Simulation summary

orthorhombic cerium manganese boride (CeMn2B6) (Immm, no. 71) was studied in DFT (r2SCAN), where its average net Bader charge per Ce atom equals 1.53 e, its average net Bader charge per Mn atom equals 0.74 e and its average net Bader charge per B atom equals -0.50 e.

BaAu5Ge2 (Immm) was studied in DFT (r2SCAN), where its average net Bader charge per Ba atom equals 1.39 e, its average net Bader charge per Au atom equals -0.42 e and its average net Bader charge per Ge atom equals 0.35 e.

Y2PdSi3 (P6/mmm) was studied in DFT (r2SCAN), where its average net Bader charge per Y atom equals 1.72 e, its average net Bader charge per Pd atom equals -1.47 e and its average net Bader charge per Si atom equals -0.66 e.

Within DFT (r2SCAN), tetragonal zirconium tantalum carbide (ZrTaC2) (P4/mmm, no. 123) is found to have an average net Bader charge per Zr atom of 1.99 e, an average net Bader charge per Ta atom of 1.99 e and an average net Bader charge per C atom of -1.99 e.

Within DFT (r2SCAN), Pd7In2Ga2 (P-1) is found to have an average net Bader charge per Pd atom of -0.39 e, an average net Bader charge per In atom of 0.75 e and an average net Bader charge per Ga atom of 0.63 e.

C19H12F4I2O2S (P-1) was studied in r2SCAN+rVV10, where its average net Bader charge per C atom equals 0.13 e, its average net Bader charge per H atom equals 0.07 e, its average net Bader charge per O atom equals -1.25 e, its average net Bader charge per S atom equals 1.33 e, its average net Bader charge per I atom equals 0.29 e and its average net Bader charge per F atom equals -0.68 e.

LaHfF7 (P21) was studied in DFT (r2SCAN), where its average net Bader charge per La atom equals 2.44 e, its average net Bader charge per Hf atom equals 2.94 e and its average net Bader charge per F atom equals -0.77 e.

Within DFT (r2SCAN), Sc3AlC3 (Pmma) is found to have an average net Bader charge per Sc atom of 1.65 e, an average net Bader charge per Al atom of -0.24 e and an average net Bader charge per C atom of -1.57 e.

Within DFT (r2SCAN), tetragonal Y8Ge5As (I-4, no. 82) is found to have an average net Bader charge per Y atom of 1.60 e, an average net Bader charge per Ge atom of -2.17 e and an average net Bader charge per As atom of -1.97 e.

rhombohedral strontium niobium oxide (SrNbO3) (R-3c, no. 167) was studied in DFT (r2SCAN), where its average net Bader charge per Sr atom equals 1.63 e, its average net Bader charge per Nb atom equals 2.48 e and its average net Bader charge per O atom equals -1.37 e.

Within DFT (r2SCAN), hexagonal Mn4AlGeC2 (P-6m2, no. 187) is found to have an average net Bader charge per Mn atom of 0.69 e, an average net Bader charge per Al atom of 0.37 e, an average net Bader charge per Ge atom of -0.44 e and an average net Bader charge per C atom of -1.34 e.

monoclinic C12H11CdN9O3 (C2, no. 5) was studied in r2SCAN+rVV10, where its average net Bader charge per Cd atom equals 1.40 e, its average net Bader charge per C atom equals 0.88 e, its average net Bader charge per O atom equals -1.22 e, its average net Bader charge per N atom equals -1.29 e and its average net Bader charge per H atom equals 0.29 e.

CuPtSbS3 (P212121) was studied in DFT (r2SCAN), where its average net Bader charge per Cu atom equals 0.56 e, its average net Bader charge per Pt atom equals 0.19 e, its average net Bader charge per Sb atom equals 1.18 e and its average net Bader charge per S atom equals -0.64 e.

Within r2SCAN+rVV10, monoclinic KAmGeS4 (P21, no. 4) is found to have an average net Bader charge per K atom of 0.85 e, an average net Bader charge per Am atom of 1.81 e, an average net Bader charge per Ge atom of 1.40 e and an average net Bader charge per S atom of -1.02 e.

Within DFT (r2SCAN), orthorhombic strontium titanium nitride (SrTi4N6) (Cmcm, no. 63) is found to have an average net Bader charge per Sr atom of 1.47 e, an average net Bader charge per Ti atom of 2.04 e and an average net Bader charge per N atom of -1.61 e.

Within r2SCAN+rVV10, rhombohedral KFe(CO)3(CN)3 (R-3, no. 148) is found to have an average net Bader charge per K atom of 0.88 e, an average net Bader charge per Fe atom of 1.04 e, an average net Bader charge per C atom of 0.98 e, an average net Bader charge per O atom of -1.18 e and an average net Bader charge per N atom of -1.42 e.

orthorhombic strontium scandium telluride (SrSc2Te4) (Pnma, no. 62) was studied in r2SCAN+rVV10, where its average net Bader charge per Sr atom equals 1.49 e, its average net Bader charge per Sc atom equals 1.70 e and its average net Bader charge per Te atom equals -1.22 e.

Within DFT (r2SCAN), La6Cu8P8O3 (C222) is found to have an average net Bader charge per La atom of 1.78 e, an average net Bader charge per Cu atom of 0.19 e, an average net Bader charge per P atom of -1.01 e and an average net Bader charge per O atom of -1.36 e.

orthorhombic Zr-Nb-Rh compound ZrNb2Rh5 (Pbam, no. 55) was studied in DFT (r2SCAN), where its average net Bader charge per Zr atom equals 1.65 e, its average net Bader charge per Nb atom equals 1.32 e and its average net Bader charge per Rh atom equals -0.86 e.

C4H7N3O (P21/c) was studied in r2SCAN+rVV10, where its average net Bader charge per C atom equals 0.75 e, its average net Bader charge per H atom equals 0.17 e, its average net Bader charge per O atom equals -1.21 e and its average net Bader charge per N atom equals -0.98 e.

Heusler Fe2CrGa (Fm-3m, no. 225) was studied in DFT (r2SCAN), where its average net Bader charge per Fe atom equals -0.14 e, its average net Bader charge per Cr atom equals 0.44 e and its average net Bader charge per Ga atom equals -0.17 e.

Within DFT (r2SCAN), Cr2TeSe2 (Immm) is found to have an average net Bader charge per Cr atom of 1.18 e, an average net Bader charge per Te atom of -0.73 e and an average net Bader charge per Se atom of -0.81 e.

Within r2SCAN+rVV10, rhombohedral barium gadolinium indium sulfide (Ba3GdInS6) (R-3c, no. 167) is found to have an average net Bader charge per Ba atom of 1.49 e, an average net Bader charge per Gd atom of 1.90 e, an average net Bader charge per In atom of 1.39 e and an average net Bader charge per S atom of -1.30 e.

Within r2SCAN+rVV10, rhombohedral cesium mercury iodide (Cs3HgI3) (R-3, no. 148) is found to have an average net Bader charge per Cs atom of 0.82 e, an average net Bader charge per Hg atom of -0.05 e and an average net Bader charge per I atom of -0.80 e.

Within DFT (r2SCAN), hexagonal Sc-Re-Al compound Sc2Re3Al (P63/mmc, no. 194) is found to have an average net Bader charge per Sc atom of 1.55 e, an average net Bader charge per Re atom of -1.57 e and an average net Bader charge per Al atom of 1.59 e.

monoclinic Ag-Ga-Al compound Ag3GaAl2 (P21/m, no. 11) was studied in DFT (r2SCAN), where its average net Bader charge per Ag atom equals -0.50 e, its average net Bader charge per Ga atom equals -0.04 e and its average net Bader charge per Al atom equals 0.77 e.

tetragonal Ni5GeP (P4/mmm, no. 123) was studied in DFT (r2SCAN), where its average net Bader charge per Ni atom equals 0.04 e, its average net Bader charge per Ge atom equals 0.15 e and its average net Bader charge per P atom equals -0.35 e.

Within r2SCAN+rVV10, monoclinic rubidium sodium protactinium selenide (Rb2NaPaSe4) (P2/m, no. 10) is found to have an average net Bader charge per Rb atom of 0.79 e, an average net Bader charge per Na atom of 0.86 e, an average net Bader charge per Pa atom of 2.18 e and an average net Bader charge per Se atom of -1.15 e.

Within r2SCAN+rVV10, triclinic C19H16N2O2 (P-1, no. 2) is found to have an average net Bader charge per C atom of 0.15 e, an average net Bader charge per H atom of 0.06 e, an average net Bader charge per O atom of -1.18 e and an average net Bader charge per N atom of -0.65 e.

orthorhombic calcium rhodium germanide (CaRhGe2) (Cmcm, no. 63) was studied in DFT (r2SCAN), where its average net Bader charge per Ca atom equals 1.42 e, its average net Bader charge per Rh atom equals -0.96 e and its average net Bader charge per Ge atom equals -0.23 e.

Within r2SCAN+rVV10, monoclinic francium lead sulfide (Fr2PbS2) (P21/c, no. 14) is found to have an average net Bader charge per Fr atom of 0.79 e, an average net Bader charge per Pb atom of 0.77 e and an average net Bader charge per S atom of -1.17 e.

Within r2SCAN+U, Hg2PuF8 (I-4) is found to have an average net Bader charge per Hg atom of 1.40 e, an average net Bader charge per Pu atom of 2.83 e and an average net Bader charge per F atom of -0.70 e.